Ga5As4Sb (I-4m2) by HSE06 hybrid DFT -> cell volume 481.7 Å³, number of formula units Z 2
Bi2Cs3Y (#72) by r2SCAN meta-GGA -> unit-cell volume (Z = 4) 1284 Å³
CaGa2 (#194) by PET-OMAD-S (machine-learned potential) -> volume of the unit cell (Z = 2) 122.2 Å³, volume per atom 20.37 Å³
AuNdSb (#194) by DFT (PBE) -> unit-cell volume 314.2 Å³, number of atoms in the cell 12
AsRuZn (#129) by r²SCAN+SOC -> volume of the conventional unit cell 95.01 Å³, number of atoms in the cell 6
C4GeSi6Sn (#1) by r2SCAN meta-GGA -> volume of the conventional unit cell 164.3 Å³, number of formula units Z 1
Zr3TaNi2 (Fmm2) by r2SCAN meta-GGA -> unit cell volume (24 atoms) 418.5 Å³
Li3NbO9Ta2 (#164) by SevenNet-l3i5 (machine-learned potential) -> volume of the unit cell 188.8 Å³, number of formula units Z 1, volume per atom 12.59 Å³